DFT results

| Crystal | Space group | System | Functional | Remark | Result |
|---|---|---|---|---|---|
| BaAuCmSe3 | Cmcm | - | r2SCAN+rVV10 | - | net moment 0.00 μB per formula unit |
| RbSiH3 | P21/m | - | DFT-r2SCAN | - | mean Bader basin volume (Rb) 28.8 Å³; mean Bader basin volume (Si) 20.9 Å³; mean Bader basin volume (H) 13.7 Å³ |
| MgAg₈Sn₂ | Immm | - | DFT-r2SCAN | - | nearest neighbours (Ag–Ag) 2.84 Å; nearest neighbours (Ag–Sn) 2.89 Å; nearest neighbours (Mg–Ag) 2.90 Å |
| MgCdMnTe₃ | P3m1 | - | r2SCAN+rVV10 | - | electrons per atom (filled shells, Cd 4d) 10; band centre from the valence band top (filled shells, Cd 4d) -8.17 eV; electrons per atom (filled shells, Mn 3d) 5.3; band centre from the valence band top (filled shells, Mn 3d) -2.93 eV; electrons per atom (filled shells, Te 5s) 1.9; band centre from the valence band top (filled shells, Te 5s) -10.63 eV |
| Eu₂PtSi₃ | P6/mmm | - | DFT-r2SCAN | - | sizes of spin moments (with spin-orbit coupling, Eu) 6.69 μB; net spin moment (with spin-orbit coupling) 6.90 μB per formula unit |
| thortveitite-type Mn₂As₂O₇ | - | spins ferromagnetic | LDA+U | - | net magnetic moment 0.91 μB/atom |
| BaPdCdGa | R3m | on the lattice of BaPdInGa | DFT-r2SCAN | - | lowest optical phonon at the zone centre (negative if imaginary) 58.94 cm⁻¹ |
| Zn2InGaO5 | P63/mmc | - | DFT-r2SCAN | - | electron Frohlich coupling 1.04; electron polaron binding 70 meV; electron polaron mass 0.28 m_e; hole Frohlich coupling 4.36; hole polaron binding 308 meV; mean longitudinal polar phonon 66 meV |
| Ca₅ZnIn₄ | - | thin film exposing the (110) face, about 8 Å thick | mBEEF | - | density of states within about 0.2 eV of the Fermi level 0.701 states/eV per atom |
| BaLaCu₂Zn₂ | P-3m1 | - | DFT-HSE06 | - | calculated band gap 0.00 eV |
| BOF | Cm | - | r2SCAN+rVV10 | - | energy above hull 81 meV/atom; cohesive energy 6.06 eV/atom; density 2.31 g/cm³ |
| Hf₂SnSSe₅ | Cm | - | rev-vdW-DF2 | doubtful: it includes the strain energy of another functional's geometry | formation energy -1.04 eV/atom |
| NaGaGeO₄ | I-4 | - | DFT-r2SCAN | - | nearest neighbours (Ge–O) 1.75 Å; nearest neighbours (Ga–O) 1.83 Å; nearest neighbours (Na–O) 2.37 Å |
| SrY4Au5 | P4/mmm | - | DFT-r2SCAN | - | resistivity times mean free path along worst axis 30.4 ×10⁻¹⁶ Ω m² |
| LaYCo₂Sn₂C | Cm | - | DFT-r2SCAN | - | formation energy -0.45 eV/atom |
| SrIn₂Ge | P2₁/m | - | DFT-r2SCAN | - | quadrupole coupling size (Ge) 10.4 MHz; highest NQR line (Ge) 1.58 MHz |